According to HSE06, with r2SCAN's spin-orbit correction, Ba2P2Se6 (barium hexaselenodiphosphate(IV)) (space group P21/c, no. 14) has a calculated photodiode E_g of 3.15 eV. At the HSE06, with r2SCAN's spin-orbit correction level, InGaSe3 (space group Cm) (wavelength: 850, thickness: 800, diameter: 10, bias: 2.8, gap: HSE06, bands: hse06) shows a calculated photodiode E_g of 1.30 eV. At the HSE06, with r2SCAN's spin-orbit correction level, TlGaAl2As4 (space group I-4) (wavelength: 630, thickness: 600, diameter: 10, bias: 0.5, gap: HSE06, bands: semilocal) shows a calculated photodiode E_g of 1.29 eV.